First-principles data

PBEsol run on Si5GeSb8 (space group Pm) finished: unit-cell volume = 441.3 Å³, number of formula units Z = 1
PBEsol run on Sc3PtNi2 (space group P4/mmm) finished: volume of the conventional unit cell = 95.66 Å³, number of atoms in the cell = 6
r²SCAN run on VBa2Se3F2 (space group Pnma) finished: volume of the conventional unit cell = 793.9 Å³, number of formula units Z = 4
r2SCAN+SOC run on V2TiN (space group P4/nmm) finished: unit cell volume = 92.93 Å³, number of formula units Z = 2
r²SCAN run on PbIn2BaO6 (space group R-3) finished: unit-cell volume (hexagonal axes) = 526.7 Å³, number of atoms in the cell = 30
r2SCAN+U run on Sr2CoO5B (space group P1) finished: unit cell volume = 216.9 Å³, number of atoms in the cell = 18
rMS-RPBEl run on Zn2CuPd (space group P4/mmm) finished: volume of the conventional unit cell (4 atoms) = 53.48 Å³, volume per atom = 13.37 Å³
PET-OMat-S (machine-learned potential) run on face-centered cubic palladium finished: unit-cell volume = 61.31 Å³, number of atoms in the cell = 4, volume per atom = 15.33 Å³